Calculated properties

* monoclinic In2 Sn5 V3 (space group C2/m): r2SCAN largest site-resolved magnetic moment 2.17 μB, net magnetization 0.00 T, magnitude of the spin polarization at the Fermi level 0.00 %, energetic preference for ferromagnetism over the lowest-lying alternative ordering -242 meV per magnetic atom
* Rb2CrCl4F2 (space group Fmmm): r2SCAN+U+rVV10 hole effective mass along the c axis 1.0 mₑ, hole mass along the b-axis 1.1 mₑ, a-axis hole effective mass 44 mₑ
* RbV2IO8 (space group C2/m): r2SCAN shifted to the HSE06 gap theoretical blueshift of the absorption onset from the bandgap 0.42 eV, photon energy at which the direct absorption coefficient reaches 10 μm⁻¹ 2.98 eV, direct absorption coefficient at 589 nm 0.00 per μm, photovoltaic efficiency limit of a 0.5 μm film from direct optical transitions 4.3 %
* beta-CrPO4 (space group Cmcm): r2SCAN+U theoretical bandgap 2.5 eV
* tetragonal Co1 Cs1 Os1 P2 (space group I4̄m2): r2SCAN interband imaginary permittivity ε″ at 0.5 eV 5.0, interband imaginary permittivity ε″ at 0.75 eV 4.1, interband imaginary permittivity ε″ at 1 eV 5.1, interband imaginary permittivity ε″ at 1.25 eV 7.2, interband imaginary permittivity ε″ at 1.5 eV 8.9, interband imaginary permittivity ε″ at 2 eV 13
* rhombohedral O11 V2 W2 (space group R3̄m): PBEsol (remark: doubtful: it includes the strain energy of another functional's geometry) enthalpy of formation -2.1 eV atom⁻¹
* cubic Pt1 Sb1 Se1 (space group P2₁3): PBEsol V/N 21 Å³/atom
* monoclinic Bi1 Cr1 Na2 Se4 (space group P2/m): r2SCAN theoretical minimum direct energy gap 1.06 eV, theoretical band gap with SOC 0.75 eV
* monoclinic Ac1 Br1 O8 Tc2 (space group C2/m): r2SCAN EFG Vzz (Ac) 13.2 ×10²¹ V/m², electric field gradient asymmetry η at the actinium nucleus 0.19, EFG Vzz (Tc) -0.51 ×10²¹ V/m², electric field gradient asymmetry η at the technetium nucleus 0.04, modulus of the technetium nuclear quadrupole coupling e²Qq/h 1.60 MHz, highest-frequency Tc NQR line 0.267 MHz
* monoclinic Hf1 Se2 (space group C2/m): rev-vdW-DF2 V/N 25 Å³/atom
* tetragonal Cu2 Se2 Sr1 (space group I4/mmm): r2SCAN enthalpy of formation -1.0 eV atom⁻¹
* amorphous Si56B44 oxynitride with 48% N: r2SCAN (remark: a learned potential made the glass) ε(0) 5.76
* TlScTe2 (space group R-3m): r2SCAN+rVV10 shifted to the HSE06 gap static refractive index n(0) 3.20, ion-clamped dielectric constant 10.2, real part of the complex refractive index at 589 nm 4.08, birefringence in the long-wavelength limit 0.109, double refraction for 589 nm light 0.292, photon energy at which the direct absorption coefficient reaches 1 μm⁻¹ 1.70 eV
* orthorhombic Al5 As1 P4 (space group Imm2): HSE06 theoretical lowest direct bandgap 2.165 eV
* monoclinic Mn1 Na2 O8 S2 (space group C2/c): r2SCAN+U Néel temperature TN 8.2 K, mean-field ordering temperature 12 K, Curie–Weiss θ -13 K, magnon bandwidth 1.3 meV, largest spin-wave velocity 0.89 km/s, smallest spin wave velocity 0.40 km/s
* rhombohedral Mo4 Nb3 (space group R3̄): SCAN+rVV10 N(E) within ~0.4 eV of EF 0.589 states/eV per atom
* LaSiP3 (space group P21/c), interstitial H: HSE06 charge-state transition level (−/+) referenced to the VBM 0.99 eV, charge-state transition level (−/+) under the CBM 0.28 eV
* trigonal As2 K2 O6 Sn1 (space group P3̄m1): r2SCAN shifted to the HSE06 gap photon energy at which the direct absorption coefficient reaches 1 μm⁻¹ 4.72 eV, theoretical blueshift of the absorption onset from the bandgap 0.55 eV, photon energy at which the direct absorption coefficient reaches 10 μm⁻¹ 5.39 eV, direct absorption coefficient at 589 nm 0.00 per μm, photovoltaic efficiency limit of a 0.5 μm film from direct optical transitions 0.0 %
* monoclinic Au1 Nb1 Ta1 (space group P2₁/m): r2SCAN interband imaginary permittivity ε″ at 0.5 eV 110, interband imaginary permittivity ε″ at 0.75 eV 68, interband imaginary permittivity ε″ at 1 eV 52, interband imaginary permittivity ε″ at 1.25 eV 45, interband imaginary permittivity ε″ at 1.5 eV 33, interband imaginary permittivity ε″ at 2 eV 23
* tetragonal In1 La2 Sc1 (space group P4/mmm): r2SCAN 5d-projected local density of states at the Fermi level per eV per lanthanum atom 0.96, 4f-projected local density of states at the Fermi level per eV per lanthanum atom 0.11, 3d-projected local density of states at the Fermi level per eV per scandium atom 1.11, 5s-projected local density of states at the Fermi level per eV per indium atom 0.004, 5p-projected local density of states at the Fermi level per eV per indium atom 0.17
* Na4BaPd3F12 (space group Im-3): r2SCAN theoretical minimum direct energy gap 1.92 eV
* NaCl-type SrS, +0.8% uniaxial strain along [111]: HSE06 theoretical bandgap 3.5 eV; vs experiment: unstrained SrS (Fm-3m): band gap 4.1 eV (298 K)
* tetragonal Fe1 Ga2 Mn1 (space group I4/mmm), (100) surface plane: r2SCAN+rVV10 work function 4.6 eV
* CuInMo2O8 (space group C2/c), at 600 K: r2SCAN phonon frequency below which 50% of the heat is carried for a grain size of 100 nm 70 1/cm, phonon frequency below which 90% of the heat is carried for a grain size of 100 nm 331 1/cm